Computed values

DFT-r2SCAN run on Cs₃Ag₂ZnF₉ in P4/mmm finished: energy above hull (E_hull) = 23 meV per atom, cohesion energy = 3.44 eV per atom, total DOS at the Fermi energy = 0.23 per eV per atom, bare Sommerfeld coefficient = 8.1 mJ/(mol K²), theoretical density = 5.68 g/cm3